First-principles data

Q: What does HISS give for Ba₂Cu₂HfS₅ (C2/m)?
A: The conventional cell volume is 447.4 Å³, the number of formula units Z is 2 and the volume per atom is 22.37 Å³.